Boltzmann equation in the hybrid HSE06 run on GaScO₃ [C2/m, no. 12], temperature: 300 finished: mean phonon thermal conductivity at 300 K from Boltzmann transport with the HSE06 hybrid functional = 22.88 W m⁻¹ K⁻¹, HSE06 lattice thermal conductivity along the least conductive direction at 300 K = 15.8 W m⁻¹ K⁻¹, κL,max/κL,min at 300 K (HSE06, BTE) = 2.13, mean relative phonon linewidth at 300 K (BTE, HSE06) = 1.01 %, off-diagonal fraction κOD/κL at 300 K from phonon Boltzmann transport at the HSE06 level = 1.34 %